Computed values

According to DFT (r2SCAN), YPdZn in Pnma has a resistivity ρ at 300 K of 27.0 μΩ·cm.
According to DFT (r2SCAN), ScAg<sub>2</sub> in I4/mmm has a resistivity ρ at 300 K of 9.3 μΩ·cm.
At the DFT (r2SCAN) level, K<sub>2</sub>Na<sub>5</sub>F in P-3m1 shows a resistivity ρ at 300 K of 6.7 μΩ·cm.
According to DFT (r2SCAN), Cu<sub>3</sub>Ag in P4/mmm has a resistivity ρ at 300 K of 2.4 μΩ·cm.